Calculated properties

formula	symmetry	system	theory	remark	result
silver chromium zirconium sulfide (AgCrZrS4)	Imma, orthorhombic	at T = 600 K	DFT-r2SCAN	-	lattice thermal conductivity (a) 1.3 W/(m K); lattice thermal conductivity (b) 1.3 W/(m K); lattice thermal conductivity (c) 0.87 W/(m K)
indium gallium nitride (InGa3N4)	P3m1, trigonal	-	DFT-HSE06	-	electronic permittivity 5.63; refractive index 2.37; birefringence 0.055; reflectance below the gap 0.166; electronic polarisability 14.4 Å³ per formula unit
Ni2Cu intermetallic	Immm, orthorhombic	-	RPA@PBEsol	doubtful: it includes the strain energy of another functional's geometry	energy of formation 0.03 eV/atom
SrGa2SiN4	I-42m	-	PET-MAD-S 1.6 (machine-learned potential)	-	bulk modulus 151 GPa